Ca2PtSi3 (P6/mmm) was studied in r2SCAN, where its N(EF) equals 0.25 per eV per atom. Within r2SCAN, Sr2Pd3O8 (C2/m) (for T = 600 K) is found to have a 50% quantile of the κL-weighted phonon frequency distribution for a 100 nm grain size of 79 1/cm and a 90% quantile of the κL-weighted phonon frequency distribution for a 100 nm grain size of 233 1/cm. Within PBEsol+DMFT, Co2AlSi2 (P-3m1) (+1.5% (10-10) biaxial strain) is found to have a largest screened d-shell local moment in the paramagnetic phase of 0.043 Bohr magnetons, an instantaneous d-shell moment (maximum over sites) of 1.294 Bohr magnetons and a mass enhancement m*/m of 1.193. Within r²SCAN+rVV10, In2GaBi (P21/m) is found to have a bare plasma frequency ωpl of 7.15 eV, a root mean square (RMS) electron velocity on the Fermi surface of 10.5 ×10⁵ m/s, a λ × ρ0 of 10.8 ×10⁻¹⁶ Ω m², a lowest Drude plasma frequency of 5.86 eV, a max. plasma freq. of 8.25 eV and a ρλ product along the best axis of 8.57 ×10⁻¹⁶ Ω m². TiCuZn6 (Amm2) was studied in r2SCAN, where its electric field gradient (EFG) Vzz at titanium nuclei equals 1.50 ×10²¹ V/m², its ηQ(Ti) equals 0.13, its magnitude of CQ(Ti) equals 8.93 MHz, its highest nuclear quadrupole resonance frequency of titanium equals 1.91 MHz, its electric field gradient (EFG) Vzz at copper nuclei equals 1.33 ×10²¹ V/m² and its ηQ(Cu) equals 0.20. Within r²SCAN+U, MgFeP4O12 (C2/c) is found to have a root-mean-square displacement of Mg along one axis at 0 K of 0.051 Å, a root-mean-square displacement of Fe along one axis at 0 K of 0.042 Å, a root-mean-square displacement of P along one axis at 0 K of 0.041 Å and a root-mean-square displacement of O along one axis at 0 K of 0.060 Å. Within r²SCAN with HSE06 band edges, F on O's site in corundum-type Mg4Ta2O9 (P-3c1) (site 6f at 0.29 0 0.25) is found to have a (+/0) charge transition level above the VBM of 4.80 eV and a (+/0) charge transition level below the CBM of 1.16 eV. MgTiCo4 (F-43m) was studied in r2SCAN, where its E_form equals -0.11 eV/atom. Within r²SCAN+U, NiO (Fm-3m) is found to have an average frequency weighted by the Ni partial VDOS of 232 1/cm and an average frequency weighted by the O partial VDOS of 418 1/cm. Within r2SCAN, Ti5SiSb2 (I4/mcm) is found to have a C11 of 247 GPa, a C12 of 92.8 GPa, a C13 of 69.1 GPa, a C33 of 226 GPa, a C44 of 58.3 GPa and a C66 of 91.5 GPa. Within r2SCAN, ordered K1.5Na0.5CrF6 (P-4m2) is found to have a largest local magnetic moment (spin contribution) of 1.950 Bohr magnetons. Within r²SCAN+rVV10, C14H14AgClN4O6 (C2/c) is found to have a nearest-neighbour N–H distance of 1.02 Å, a nearest-neighbour C–H distance of 1.08 Å, a nearest-neighbour C–O distance of 1.24 Å, a nearest-neighbour C–N distance of 1.34 Å, a shortest C–C distance of 1.39 Å and a nearest-neighbour O–Cl distance of 1.45 Å.